Simulation summary

DFT (PBEsol) predicts that the (110) surface of MoRhPt (space group I4mm) (9.7 Å film) has a γ_surf of 2.93 J m⁻². DFT (r2SCAN) predicts that the (010) facet of CCsNSe (space group Pnma) (9.5 Å thick) has a γ_surf of 0.12 J m⁻². DFT (r2SCAN) gives the (100) facet of MgS3Zn2 (space group Cmc21) (ZnS termination above MgS) a γ_surf of 0.49 J m⁻². DFT (r2SCAN) predicts that the (110) surface of Ta2Os (space group I4/mmm) has a γ_surf of 2.78 J m⁻². DFT (r2SCAN) predicts that the (100) facet of c-hafnium(IV) nitride (same facet, different termination) (remark: may be polar) has a γ_surf of 2.42 J m⁻². DFT (r2SCAN) predicts that the (130) facet of Lu6N20Zr13 (space group I4/m) has a γ_surf of 1.60 J m⁻². DFT (r2SCAN) predicts that the (001) facet of AlLa2O6Ru (space group P21/c) has a γ_surf of 1.39 J m⁻². DFT (r2SCAN) predicts that the (30-32) facet of Cu7Ge2 (space group P-62m) has a γ_surf of 1.01 J m⁻².